Simulation summary

manganese tetrafluoroborate (Mn(BF4)2) in C2/m, No. 12
functional: r2SCAN+U+rVV10
remark: has imaginary modes
most negative vibrational frequency of the lattice: -74 1/cm
phonon cutoff frequency: 1293 1/cm
highest long-wavelength LO phonon frequency ωLO: 1289 1/cm

Sc2ZrAg3 in P4/mmm, on the lattice of Sc2ZrPd3
functional: DFT-LDA
calculated E_gap: 0.00 eV

LiY4ZnAl2 in R-3m, No. 166
functional: r2SCAN meta-GGA
unscreened intraband plasma energy: 2.50 eV
lowest plasmon frequency: 12.59 eV
solar absorptance of an opaque sample: 47 %
luminous transmittance of a 10 nm thick film: 24 %
width of the hyperbolic frequency range: 0.00 eV
mean imaginary dielectric constant ε₂ due to interband transitions at wavelengths of 800 to 2500 nm: 27

MgRh2Zn3 in P21/m
functional: r2SCAN meta-GGA
rhodium 4d occupation number per atom: 8.9
occupied Rh 4d band center relative to the Fermi level: -2.11 eV
zinc 3d occupation number per atom: 10
occupied Zn 3d band center relative to the Fermi level: -7.18 eV